First-principles data

[HSE06 hybrid DFT] barium metasilicate (BaSiO₃) in C2/c, no. 15, (10-1) slab, terminated by O over Ba, from the bulk band edges: VBM depth below vacuum = 7.41 eV
[r2SCAN meta-GGA] CaMo₂O₈Sr(100) slab in I-4m2, no. 119, terminated by 2 O over SrCaMo₂O₄, from the bulk band edges: VBM depth below vacuum = 8.06 eV
[r2SCAN meta-GGA] CuN₃Si₂(100) slab in Cmc2₁, no. 36: VBM depth below vacuum = 5.57 eV
[r²SCAN+rVV10] Sb₂SnTe₄(10-14) slab in R-3m, no. 166, terminated by Te over Sb, from the bulk band edges: VBM depth below vacuum = 4.57 eV
[DFT-LDA] SrInAlTe4, (100) film, about 12 Å thick (on the ordered crystal's own axes), with Se for the outermost Te: VBM depth below vacuum = 5.67 eV
[HSE06 hybrid DFT] LaFeN2 in P3121, (10-10) surface, ending in N over La, from the bulk band edges: VBM depth below vacuum = 4.13 eV
[N12-SX] KRbS(001) slab in Pnma, no. 62, 9.4 Å thick film: VBM depth below vacuum = 3.19 eV
[r2SCAN meta-GGA] pyrite-type SnO2 in Pa-3, (100) surface, ending in O over Sn, from the bulk band edges: VBM depth below vacuum = 8.29 eV; vs measured: SnO2 (P42/mnm): surface ionisation energy = 8.6 eV